Calculated properties

| Formula | Symmetry | Functional | Result |
|---|---|---|---|
| Sn2InF5 | No. 2 | r2SCAN | crystallographic density D_x 4.64 g/cm3; cohesive energy per atom 3.91 eV/atom |
| InTe2 | No. 164 | r2SCAN | crystallographic density D_x 6.68 g/cm3; ΔE vs. competing phases 152 meV per atom; cohesive energy per atom 2.54 eV/atom; electronic DOS g(E_F) 0.56 per eV per atom |